| Crystal | Space group | Theory | Calculated band gap [eV] |
|---|---|---|---|
| TiTaReOs | R-3m | r2SCAN | 0.00 |